First-principles data

Formula & Symmetry & Method & Result \\
\hline
LaSbO4 & P21/c & DFT-r2SCAN & unit-cell volume 330.5 Å³; number of formula units Z 4; volume per atom 13.77 Å³ \\
KSbS$_2$ & P2$_1$/c & r2SCAN+rVV10 & unit-cell volume (16 atoms) 476.5 Å³ \\
SrCaZnAsP & Cmc2$_1$ & DFT-r2SCAN & unit-cell volume 481.2 Å³; number of atoms in the cell 20 \\
B27 TiSi & - & DFT-PBE & unit-cell volume 119.4 Å³; number of formula units Z 4; volume per atom 14.92 Å³ \\